We ran DFT (r2SCAN) on tetragonal CuAl3As2Se2 (P-4m2) and found that its mean linear thermal expansivity at 300 K is 6.375 ppm/K, its Grüneisen parameter at 300 K is 0.843, its Cp (300 K) is 180.48 J/(mol K) and its entropy (298.15 K) is 239.04 J/(mol K).
When CsNaTlCl6 (Cm) is calculated with r²SCAN+rVV10, the E_hull is 93 meV per atom, the cohesive energy per atom is 2.75 eV atom⁻¹, the N(E_F) is 0.06 per eV per atom, the bare electronic specific heat coefficient γ is 1.17 mJ/(mol K²), the density ρ is 3.62 g/cm3 and the formation energy per atom including spin-orbit coupling is -1.392 eV atom⁻¹.